{"formula": "YBiTe3", "sg": "P2_1/m", "xc": "r2SCAN with spin–orbit coupling", "spin-orbit-induced spin splitting in the valence band [meV]": 0.00, "valence-band spin-splitting constant [eV Å]": 0.00, "conduction-band spin splitting [meV]": 0.00, "conduction-band spin-splitting coefficient α [eV Å]": 0.00}
{"formula": "CsK2ScF6", "sg": "P21/c", "xc": "r2SCAN shifted to the HSE06 gap", "long-wavelength refractive index": 1.44, "optical dielectric constant": 2.08, "n(589 nm)": 1.45, "Δn (long-wavelength limit)": 0.006, "589 nm birefringence": 0.007, "Abbe coefficient": 84}